crystal, symmetry, method, remark, result
Ni3Ir2, R-3m, DFT (r2SCAN), -, total magnetic moment per formula unit 3.59 μB
Ti₂Fe₂RhPtGa₂, "P4̄m2, #115", DFT (r2SCAN), -, net magnetic moment 0.00 μB per formula unit
VCu, "P2₁/m, #11", DFT (r2SCAN), -, total magnetic moment 0.00 μB per formula unit
U₅O₁₃, "Pbcm, #57", r²SCAN+U, -, net moment 0.00 μB/formula unit
CrFePtPd, "Pmm2, #25", DFT (LDA), -, total spin moment 0.00 μB/formula unit
SrCaCu(PO4)2, P-1, DFT (r2SCAN), -, magnetic moment 0.00 μB/formula unit
CrPoI, "P2₁/m, #11", r²SCAN+rVV10, -, total magnetic moment per formula unit 0.00 μB
Nb₂Pt, "Cmmm, #65", DFT (r2SCAN), -, total spin moment per formula unit 0.00 μB
Hf₆Al₂O, "Fm3̄m, #225", DFT (r2SCAN), -, magnetic moment 0.00 μB/formula unit
K₂ZnTe₂, "Ibam, #72", r²SCAN+rVV10, -, magnetic moment 0.00 μB per formula unit
Tl₄GeS₄, "Cc, #9", r²SCAN+rVV10, -, total magnetic moment per formula unit 0.00 μB
CdMn₂S₃, "Cc, #9", DFT (r2SCAN), -, net magnetic moment 0.00 μB/formula unit
ScVTa₂O₈, "P2, #3", hybrid DFT (HSE06), another spin order may be lower, magnetic moment per formula unit 2.00 μB
MnAlBO₄, "Pnma, #62", r²SCAN+U, -, total magnetic moment 0.00 μB per formula unit
Ca₄AuCd₃, "P4/mmm, #123", DFT (r2SCAN), -, total magnetic moment per formula unit 0.00 μB
Co₃Si, "Pmmn, #59", DFT-PBEsol, -, net magnetic moment 3.04 μB/formula unit
CrMnGe, "P6₃/mmc, #194", DFT-PBEsol, doubtful; another spin order may be lower, net magnetic moment per f.u. 0.85 μB
Sr₂MoMnO₆, "P4/mmm, #123", DFT-PBE, doubtful; another spin order may be lower, total magnetic moment 2.74 μB per formula unit
VSn2Se6, C2/m, N12-SX, "doubtful: the k-mesh, or the interpolation on it, may be too coarse; another spin order may be lower", total magnetic moment 1.17 μB/formula unit
FeNi₆, "R3̄, #148", DFT (r2SCAN), -, net magnetic moment per f.u. 7.31 μB
spinel Co₃O₄, -, PBE+U, "not the ground state; doubtful: the run may have ended in a false, metastable or unconverged electronic or spin state", total spin moment 10.14 μB per formula unit
CoMo, "Pm3̄m, #221", DFT-PBE, another spin order may be lower, total spin moment 2.13 μB per formula unit
YPdGa, Pnma, DFT (r2SCAN), -, net magnetic moment 0.00 μB per formula unit
V₂W₈Mo₂O₃₅, "C2, #5", r²SCAN+rVV10, -, magnetic moment per formula unit 0.00 μB